Simulation summary

Task: estimate the r2SCAN result for orthorhombic Ba2CuO3 (Immm, orthorhombic) ((001)-plane biaxial strain: +1.5%, cell clamped out of plane) (remark: without LO-TO splitting).
Answer: highest optical phonon frequency at Γ 464 cm-1

Task: estimate the r2SCAN+rVV10 with HSE06 band edges result for orthorhombic ZrO2(100)/cubic SrO(100).
Answer: Ev(film) - Ev(substrate) -0.887 eV and Ec(film) - Ec(substrate) -0.161 eV

Q: What does r2SCAN give for orthorhombic Mg6GaGe2 (Immm, orthorhombic)?
A: The ρ is 3.07 g/cm3, the E_compound − E_competing phases is 31 meV atom⁻¹, the crystal binding energy relative to isolated atoms is 2.58 eV per atom and the DOS at the Fermi level is 0.26 per eV per atom.

Task: estimate the HSE06 result for rhombohedral Al5NPAs3 (R3m, rhombohedral) (at a pressure of 6 GPa).
Answer: calculated minimum direct band gap 0.713 eV

Q: What does r2SCAN give for glassy Si-H-N (20 at.% H and 12 at.% N, balance Si, mass density 2.341 g cm⁻³) (remark: a learned potential made the glass)?
A: The ε(0) is 15.6.

Task: estimate the r2SCAN result for hexagonal Y5Sc (P-62m, hexagonal).
Answer: magnetization M 0.7 μ_B/atom

Task: estimate the r2SCAN+rVV10 result for monoclinic RbYGeS4 (P21/m, monoclinic).
Answer: zz component of the Ge electric-field-gradient tensor in its principal axis system -2.55 ×10²¹ V/m², Ge quadrupolar asymmetry parameter ηQ 0.80, absolute value of the nuclear quadrupole coupling constant of germanium 12.1 MHz and highest-frequency Ge NQR line 1.91 MHz

Task: estimate the PBEsol result for D019 Ni3In.
Answer: magnetization M 0.1 μ_B/atom

Task: estimate the r2SCAN+rVV10 with HSE06 band edges result for Pmn21 Cu2CdSiS4(010) on R-3m Sb2Te2Se(0001).
Answer: Ev(film) - Ev(substrate) -1.20 eV and Ec(film) - Ec(substrate) 0.955 eV

Experimentally, Lu (P63/mmc) has a longitudinal speed of sound of 2.765 km/s (293 K), a transverse speed of sound of 1.574 km/s (293 K) and a Debye temperature of 159 K (293 K, calorimetric).
Q: What does r2SCAN give for Lu (R-3m) (remark: metallic, and in good metals electrons carry most of the heat)?
A: The Pugh's ductility index (B/G) is 1.37, the longitudinal sound velocity is 3.03 km s⁻¹, the speed of sound (transverse waves) is 1.84 km s⁻¹, the average acoustic velocity is 2.04 km s⁻¹, the TD is 197 K and the minimum lattice thermal conductivity is 0.40 W m⁻¹ K⁻¹.

Q: What does optB88-vdW give for orthorhombic Ta2Nb3Ag (Cmmm, orthorhombic) (remark: doubtful: it includes the strain energy of another functional's geometry)?
A: The heat of formation is 0.1 eV per atom.

Task: estimate the HSE06 result for MgCrSiO5 (C2/c).
Answer: calculated Eg 1.6 eV

Task: estimate the r2SCAN+rVV10 result for monoclinic SrAs2 (P21/m, monoclinic).
Answer: abs. cross section per particle volume (small sphere in water, 400–700 nm) 9.3 μm²/μm³ and abs. cross section per particle volume (small sphere in water, 700–1350 nm) 2.9 μm²/μm³

Task: estimate the r2SCAN result for tetragonal Ti2SiSb3 (P-4m2, tetragonal).
Answer: shear modulus G 71.3 GPa, modulus of elasticity in tension 174 GPa, Poisson's ratio 0.22, ρ 6.82 g/cm3, bulk modulus −V(∂P/∂V) 102 GPa and universal anisotropy index A^U 0.23

Task: estimate the r2SCAN result for orthorhombic Mg11In13 (Cmmm, orthorhombic).
Answer: smallest indium–indium separation d_min 3.01 angstrom, shortest Mg–In distance 3.08 angstrom and smallest magnesium–magnesium separation d_min 3.14 angstrom

Task: estimate the r2SCAN + SOC result for electron carriers in trigonal Ac2O3 (P-3m1, trigonal).
Answer: (S²σ/τ)_max at room temperature subject to abs(S) ≥ 100 μV/K 19 ×10¹⁰ W/(m K² s)